Calculated properties

According to DFT-r2SCAN, BaCuInSi2 (I-4m2) has a unit cell volume of 217.0 Å³ and a number of formula units Z of 2.